According to rev-vdW-DF2, Hg2SeTe (space group R3m, #160) has a cell volume (hexagonal axes, 12 atoms) of 395.4 Å³.
At the HSEsol level, HgSrS2 (space group C2/m, #12) shows a cell volume of 218.2 Å³ and a number of formula units Z of 2.
At the AM05 level, Cs3As (space group P6_3cm, #185) shows a cell volume (Z = 6) of 1151 Å³.
According to rigid-ion Morse (force field), delafossite CrCuO2 (remark: not the ground state) has a cell volume (hexagonal axes, 12 atoms) of 134.7 Å³.
According to r2SCAN, CdAlAsSe (space group R3m) has a cell volume (hexagonal axes, Z = 3) of 304.8 Å³.
According to PBE+U, MnPb4As3O13 (space group R3m, #160) has a cell volume (hexagonal axes, Z = 3) of 812.7 Å³.
According to r2SCAN+D3(BJ), TaBSe (space group R-3m, #166) has a cell volume (hexagonal axes, Z = 6) of 268.0 Å³.
At the r2SCAN level, Ni4Cu3Ge2 (space group P-3m1, #164) shows a cell volume (Z = 1) of 102.8 Å³.